DFT results

MnRh4Ga3 (space group R-3m) / r²SCAN / hull distance 0.0 meV per atom / E_coh per atom 4.93 eV atom⁻¹ / DOS(EF) 0.17 per eV per atom / unrenormalized Sommerfeld coefficient γ0 3.20 mJ/(mol K²) / ρ 10.31 g cm⁻³